Computed values

Ga7NP6 (space group I-4m2, tetragonal) by HSE06 hybrid DFT (remark: without LO-TO splitting) → highest Γ-point phonon frequency 481 cm⁻¹
SrTeS3 (space group Pna21) by r²SCAN+rVV10 → energy above hull (E_hull) 25 meV atom⁻¹, cohesive energy 3.75 eV/atom, mass per unit volume 3.88 g/cc, SOC-corrected formation energy -1.003 eV/atom
BaHfAu2Ga2 (space group P-6m2, hexagonal) by r2SCAN meta-GGA → formation energy per atom -0.7 eV/atom
Rb2U3WO12 (space group C2/m, monoclinic) by r²SCAN+U → net magnetization 0.0 μB/atom